Calculated properties

BaNi2AsP (I4mm) by DFT-r2SCAN -> density 6.24 g/cm³, energy above competing phases 66 meV/atom, cohesive energy 4.33 eV/atom, states at Fermi level 0.69 per eV per atom
Bi2CuInO6 (P-1) by r²SCAN+rVV10 -> density 8.87 g/cm³, cohesive energy 4.18 eV/atom
amorphous Si22.3O55.6Li22.1 by r²SCAN+rVV10 (remark: a learned potential made the glass) -> density 2.34 g/cm³
amorphous Nb73Ge27 oxide by r²SCAN+rVV10 (remark: a learned potential made the glass) -> density 3.90 g/cm³
Zr3Co2Pd2In2Sb (I-4m2) by BEEF-vdW -> density 8.04 g/cm³, states at Fermi level 0.58 per eV per atom
Ti4Zn3Hg (I4/mmm) by DFT-r2SCAN -> density 7.528 g/cm³, mean distance to the nearest neighbour 2.837 Å, lattice constant a 5.700 Å, lattice constant c 7.988 Å, mean distance from the Zn site to its 12 nearest neighbours 2.841 Å
Pb3SiO5 (P2_1) by DFT-r2SCAN -> density 8.19 g/cm³, energy above competing phases 5 meV/atom, cohesive energy 4.90 eV/atom
epsilon-tantalum nitride (P-62m) by DFT-r2SCAN -> density 14.25 g/cm³, energy above competing phases -107 meV/atom, cohesive energy 7.69 eV/atom, states at Fermi level 0.08 per eV per atom; vs observed: density = 13800 kg/m³ (ε, hexagonal), cohesive energy = 7.8 eV per atom (hexagonal, atomization enthalpy at 298 K, thermochemical cycle)
Pt7IrO15F (Pm) by B3LYP -> density 11.27 g/cm³, energy above competing phases 52 meV/atom
amorphous In12Ge8Te80 by r²SCAN+rVV10 (remark: a learned potential made the glass) -> density 5.681 g/cm³, Young's modulus 21.811 GPa, mean coordination 2.737, mean bond length 2.816 Å, formation energy -0.029 eV/atom
Pt7Al3O6 (P3m1) by DFT-r2SCAN -> density 13.50 g/cm³, energy above competing phases 41 meV/atom, states at Fermi level 0.40 per eV per atom
amorphous SiCaAlON (21.7 at.% Si, 10.7 at.% Ca, 7.1 at.% Al, 52 at.% O and 8.5 at.% N) by r²SCAN+rVV10 (remark: a learned potential made the glass) -> density 2.772 g/cm³, Young's modulus 89.543 GPa, mean coordination of the cations 4.582, mean bond length 1.943 Å, formation energy -2.848 eV/atom
CeRh (Cmcm) by DFT-r2SCAN -> density 9.32 g/cm³
Mo4Pt3Ir (Cmm2) by DFT-r2SCAN -> density 16.06 g/cm³, mean distance to the nearest neighbour 2.724 Å, lattice constant a 5.473 Å, lattice constant b 8.918 Å, lattice constant c 4.919 Å, mean distance from the Ir site to its 12 nearest neighbours 2.766 Å
TiV5Mo2 (I4/mmm) by DFT-r2SCAN -> density 7.19 g/cm³
VO2 (Pbca) by r²SCAN+U -> density 4.47 g/cm³, energy above competing phases 6 meV/atom; vs observed: VO2 (P21/c): density = 4.65 g/cm³ (specific gravity)
YAu2ZnAl (I-4m2) by DFT-r2SCAN -> density 9.84 g/cm³
Y2In3Si (Pmm2) by DFT-r2SCAN -> density 6.30 g/cm³
Hg4SSeTe2 (P-42m) by DFT-r2SCAN -> density 7.695 g/cm³, mean distance to the nearest neighbour 2.676 Å, lattice constant a 6.327 Å, lattice constant c 6.300 Å, mean distance from Hg to its 4 nearest neighbours 2.738 Å
CuAlTeS (Cc) by DFT-r2SCAN -> density 4.62 g/cm³, energy above competing phases 45 meV/atom, cohesive energy 3.83 eV/atom
K2LiSb3O9 (Pn-3) by DFT-r2SCAN -> density 4.66 g/cm³, energy above competing phases 39 meV/atom, cohesive energy 4.17 eV/atom
amorphous Fe-B-Zr (24 at.% B and 15 at.% Zr, balance Fe) by DFT-r2SCAN (remark: a learned potential made the glass) -> density 7.056 g/cm³, formation energy -0.063 eV/atom
amorphous tin silicon tungsten oxide (Si/(Sn+Si+W) = 0.3, W/(Sn+Si+W) = 0.2) by r²SCAN+rVV10 (remark: a learned potential made the glass) -> density 5.05 g/cm³
HfCuAl (Amm2) by DFT-r2SCAN -> density 9.41 g/cm³, energy above competing phases 58 meV/atom, cohesive energy 5.00 eV/atom, states at Fermi level 0.55 per eV per atom